crystal & symmetry & system & functional & remark & result \\
\hline
monoclinic Y2FeCrO6 & P2_1/c & - & r2SCAN+U & - & vibrational entropy at 50 K 7 J/(mol K); vibrational entropy at 100 K 37 J/(mol K); vibrational entropy at 200 K 113 J/(mol K); vibrational entropy at 298 K 182 J/(mol K); vibrational entropy at 600 K 333 J/(mol K); vibrational entropy at 1000 K 455 J/(mol K) \\
orthorhombic La3InS6 & P2_12_12 & - & DFT (r2SCAN) & - & vibrational entropy at 50 K 36 J/(mol K); vibrational entropy at 100 K 112 J/(mol K); vibrational entropy at 200 K 242 J/(mol K); vibrational entropy at 298 K 332 J/(mol K); vibrational entropy at 600 K 500 J/(mol K); vibrational entropy at 1000 K 626 J/(mol K) \\
rhombohedral MgCrF6 & R-3 & - & r2SCAN+U & - & vibrational entropy at 50 K 9.6 J/(mol K); vibrational entropy at 100 K 39.2 J/(mol K); vibrational entropy at 200 K 108.0 J/(mol K); vibrational entropy at 298 K 165.6 J/(mol K); vibrational entropy at 600 K 288.0 J/(mol K); vibrational entropy at 1000 K 386.4 J/(mol K) \\
hexagonal LaFe2Al9 & P6/mmm & - & DFT (r2SCAN) & - & energy above hull (E_hull) 33 meV atom⁻¹; cohesive energy (E_coh) 4.09 eV atom⁻¹; D(EF) 0.32 per eV per atom; unenhanced Sommerfeld coefficient γ 9.1 mJ/(mol K²); volumetric mass density 3.94 g/cm³ \\
Ba6Sr2RhPt & Fm-3m & - & DFT (r2SCAN) & - & energy above hull (E_hull) 58 meV atom⁻¹; cohesive energy (E_coh) 2.97 eV atom⁻¹; D(EF) 0.93 per eV per atom; unenhanced Sommerfeld coefficient γ 21.8 mJ/(mol K²); volumetric mass density 4.30 g/cm³; energy of formation including the spin-orbit interaction -0.262 eV atom⁻¹ \\
monoclinic Nb3Mn8Zn & Cm & - & DFT (r2SCAN) & - & cohesive energy (E_coh) 3.88 eV atom⁻¹; D(EF) 0.67 per eV per atom; unenhanced Sommerfeld coefficient γ 19.1 mJ/(mol K²); volumetric mass density 7.54 g/cm³ \\
monoclinic GaAsSe & Pm & - & r2SCAN, harmonic & - & ratio of the frequencies just above and just below the lowest phonon gap in r2SCAN (1 for a gapless spectrum) 1.13; r2SCAN-calculated energy of zero-point motion 29.8 meV atom⁻¹; r2SCAN vibrational entropy at 298 K 108.0 J/(mol K) \\
SrPdZn2Al & Imm2 & - & DFT (r2SCAN) & - & energy above hull (E_hull) 61 meV atom⁻¹; cohesive energy (E_coh) 2.95 eV atom⁻¹; D(EF) 0.49 per eV per atom; unenhanced Sommerfeld coefficient γ 5.75 mJ/(mol K²); volumetric mass density 5.79 g/cm³ \\
trigonal NiCuAl2 & P3m1 & - & PBEsol+DMFT & - & Sommerfeld coefficient γ 4.320 mJ/(mol K²) \\
tetragonal Y4Ru3Ag & P4/mmm & - & DFT (r2SCAN) & - & energy above hull (E_hull) 15 meV atom⁻¹; cohesive energy (E_coh) 5.13 eV atom⁻¹; D(EF) 0.41 per eV per atom; unenhanced Sommerfeld coefficient γ 7.76 mJ/(mol K²); volumetric mass density 7.79 g/cm³ \\
gillespite-type SrCrSi4O10 & - & - & r2SCAN+U & - & vibrational entropy at 50 K 24 J/(mol K); vibrational entropy at 100 K 75 J/(mol K); vibrational entropy at 200 K 181 J/(mol K); vibrational entropy at 298 K 272 J/(mol K); vibrational entropy at 600 K 485 J/(mol K); vibrational entropy at 1000 K 670 J/(mol K) \\
La2Pt3InAl4 & P-4m2 & - & DFT (r2SCAN) & - & energy above hull (E_hull) 49 meV atom⁻¹; cohesive energy (E_coh) 5.20 eV atom⁻¹; D(EF) 0.57 per eV per atom; unenhanced Sommerfeld coefficient γ 13.4 mJ/(mol K²); volumetric mass density 8.85 g/cm³; energy of formation including the spin-orbit interaction -1.025 eV atom⁻¹ \\
orthorhombic Y5ScPt3Pd3 & Imm2 & - & PBEsol+DMFT & - & Sommerfeld coefficient γ 17.27 mJ/(mol K²) \\
rhombohedral ZrTi4N2 & R-3m & - & DFT (r2SCAN) & - & energy above hull (E_hull) 102 meV atom⁻¹; cohesive energy (E_coh) 6.01 eV atom⁻¹; D(EF) 0.93 per eV per atom; unenhanced Sommerfeld coefficient γ 15.26 mJ/(mol K²); volumetric mass density 5.29 g/cm³ \\
tetragonal IrCuSn4 & I4/mcm & - & DFT (r2SCAN) & - & energy above hull (E_hull) 85 meV atom⁻¹; cohesive energy (E_coh) 4.07 eV atom⁻¹; D(EF) 0.20 per eV per atom; unenhanced Sommerfeld coefficient γ 2.82 mJ/(mol K²); volumetric mass density 9.92 g/cm³; energy of formation including the spin-orbit interaction -0.054 eV atom⁻¹ \\
trigonal Hf6N & P-31m & - & DFT (r2SCAN) & - & vibrational entropy at 50 K 29.4 J/(mol K); vibrational entropy at 100 K 95.2 J/(mol K); vibrational entropy at 200 K 189.0 J/(mol K); vibrational entropy at 298 K 251.3 J/(mol K); vibrational entropy at 600 K 368.2 J/(mol K); vibrational entropy at 1000 K 456.4 J/(mol K) \\
monoclinic HfFeCoH3 & C2 & double counting: fixed, bands: r2scan, kelvin: 600 & r2SCAN+DMFT at 600 K with a fixed double counting & - & smaller of the magnetic-ion shares of the valence and conduction band edge states in DMFT, taken as 0 when no gap exists or a wide band sets it 0.00 %; electronic heat capacity coefficient by DMFT 10.8 mJ/(mol K²) \\
triclinic NaBi6O4(AsO4)4 & P-1 & - & DFT (r2SCAN) & - & energy above hull (E_hull) 12 meV atom⁻¹; cohesive energy (E_coh) 4.10 eV atom⁻¹; D(EF) 0.31 per eV per atom; unenhanced Sommerfeld coefficient γ 22.9 mJ/(mol K²); volumetric mass density 7.09 g/cm³; energy of formation including the spin-orbit interaction -1.319 eV atom⁻¹ \\
a-SiAlOx (Si:Al = 71:29) & - & - & r2SCAN+rVV10 & a learned potential made the glass & vibrational entropy at 300 K 1.71 k_B per atom; vibrational zero-point energy 101 meV atom⁻¹ \\
orthorhombic Nb2Ag & Cmmm & - & PBEsol+DMFT & - & Sommerfeld coefficient γ 8.157 mJ/(mol K²) \\
tetragonal FePd2Au & P4/mmm & - & r2SCAN, harmonic & - & ratio of the frequencies just above and just below the lowest phonon gap in r2SCAN (1 for a gapless spectrum) 1; r2SCAN-calculated energy of zero-point motion 25.5 meV atom⁻¹; r2SCAN vibrational entropy at 298 K 151.6 J/(mol K) \\
RhNi4Cu4 & I4/mmm & - & PBEsol+DMFT & - & Sommerfeld coefficient γ 55.611 mJ/(mol K²) \\
orthorhombic Hf6MoIr5 & Cmmm & - & DFT (r2SCAN) & - & energy above hull (E_hull) 35 meV atom⁻¹; cohesive energy (E_coh) 7.52 eV atom⁻¹; D(EF) 0.51 per eV per atom; unenhanced Sommerfeld coefficient γ 14.3 mJ/(mol K²); volumetric mass density 16.91 g/cm³; energy of formation including the spin-orbit interaction -0.903 eV atom⁻¹ \\
monoclinic Ca3Ga4Ge4 & C2/m & - & DFT (r2SCAN) & - & energy above hull (E_hull) 85 meV atom⁻¹; cohesive energy (E_coh) 3.45 eV atom⁻¹; D(EF) 0.25 per eV per atom; unenhanced Sommerfeld coefficient γ 6.6 mJ/(mol K²); volumetric mass density 4.76 g/cm³ \\